Crystal	Space group	Method	Remark	Magnetic moment [μB per formula unit]
Zn2Si2As3P	Fmm2, #42	r2SCAN meta-GGA	-	0.00
MoCuO4	Cmmm, #65	r2SCAN-L	another spin order may be lower	0.89
RbGa7	R-3m	r2SCAN+rVV10	-	0.00
CuTaO3	R-3c	r2SCAN+U+rVV10	-	0.00
SrZrP2	R-3m, #166	r2SCAN+rVV10	-	0.00
škáchaite (CaCo(CO3)2)	-	r2SCAN+U	-	0.00
In14GaSn	P4/mmm	r2SCAN meta-GGA	-	0.00
Ti7V2PbSnC8	P3m1, #156	r2SCAN meta-GGA	-	0.00
KNbO3 (potassium niobate)	P2/c, #13	r2SCAN meta-GGA	-	0.00
KHg2AlS4	I-42m, #121	r2SCAN+rVV10	-	0.00
SrGe7N10	Pc, #7	r2SCAN+rVV10	-	0.00
HfBeB	P63/mmc, #194	r2SCAN meta-GGA	-	0.00
Co2PtCu	Pmmm, #47	DFT (PBEsol)	another spin order may be lower	3.75
LiH (lithium hydride)	P-6m2, #187	r2SCAN meta-GGA	-	0.00
Li3FeF6 (lithium hexafluoroferrate)	R3, #146	PBE+U	-	0.00
WTi3O8	C2/m, #12	SCAN	other calculations of this phase find no net moment	1.99
RbPd3Tl	R-3m, #166	r2SCAN meta-GGA	-	0.00
Ba2LaRuO6	C2/m, #12	DFT (PBEsol)	other calculations of this phase find no net moment	3.0
Pt2Ge	I4/mmm, #139	DFT (PBEsol)	-	0.00
B2 MnPd	-	DFT (PBEsol)	not the ground state	4.47
RuBe2	P-62m, #189	DFT (PBE)	-	0.00
Y2Cu2O5	Pna21, #33	HSE06 hybrid DFT	the magnetic order is undecided	0.00
Sc3BiSb2	P63/mmc	r2SCAN meta-GGA	-	0.00
Fe3Zn4	C2/m, #12	DFT (PBEsol)	another spin order may be lower	6.38